DFT results

Calculations on the La-Ga-Sn compound La3Ga2Sn3 [Cmcm] with r2SCAN yield a resistivity times mean free path along worst axis of 36.9 ×10⁻¹⁶ Ω m².
Calculations on V4CrAl [P2/m] with r2SCAN yield a resistivity times mean free path along worst axis of 21.0 ×10⁻¹⁶ Ω m².
Calculations on the Zr-Mn-Pd compound ZrMnPd6 [P4/mmm] with r2SCAN yield a resistivity times mean free path along worst axis of 20.5 ×10⁻¹⁶ Ω m².
With r2SCAN, we obtain for the V-Mo-Fe compound V3MoFe2 [P4/mmm] a resistivity times mean free path along worst axis of 8.61 ×10⁻¹⁶ Ω m² and a spin polarisation of current of -13 %.